When orthorhombic Sc₃CuC₄ (Immm, orthorhombic) is calculated with DFT-r2SCAN, the energy above the lowest-energy combination of other phases is 49 meV/atom and the D(EF) is 0.32 per eV per atom.

We ran DFT-r2SCAN on tetragonal Zr₃Pb (I4/mmm, tetragonal) and found that its energy above the lowest-energy combination of other phases is 42 meV/atom and its D(EF) is 0.88 per eV per atom.